First-principles data

VOI2 (Immm)
functional: r2SCAN+U+rVV10
principal component of the electric field gradient at the vanadium site: -12.1 ×10²¹ V/m²
V quadrupolar asymmetry parameter η<sub>Q</sub>: 0.01
magnitude of the V quadrupole coupling constant: 15.2 MHz
position of the highest-frequency peak in the vanadium NQR spectrum: 3.26 MHz
principal component of the electric field gradient at the oxygen site: -1.40 ×10²¹ V/m²
O quadrupolar asymmetry parameter η<sub>Q</sub>: 0.07